Simulation summary

PBEsol gives β-iron monoboride a unit cell volume of 63.73 Å³, a number of formula units Z of 4 and a volume per atom of 7.967 Å³. PBEsol predicts that InAl4N3As2 (space group I-4m2) has a unit cell volume of 302.2 Å³ and a number of formula units Z of 2. r²SCAN predicts that Fe₂MnS₄ (space group No. 7) has a unit cell volume (Z = 2) of 300.6 Å³. r²SCAN+rVV10 gives CdLi₂Te₂ (space group No. 156) a unit cell volume (Z = 1) of 130.5 Å³ and a volume per atom of 26.10 Å³. MS-B86bl gives Hf₂P₅Ti₂ (space group No. 12) a unit cell volume (Z = 2) of 327.1 Å³. PET-OMat-S (machine-learned potential) predicts that AgAl₆Co₃Ru₂ (space group No. 164) has a unit cell volume (Z = 1) of 156.7 Å³. LDA predicts that HfS₂Se₂Ti (space group No. 156) has a unit cell volume of 249.8 Å³ and a number of atoms in the cell of 12. r²SCAN gives Ni3Pt12Al (space group P4/mmm) a unit cell volume of 230.2 Å³ and a number of atoms in the cell of 16.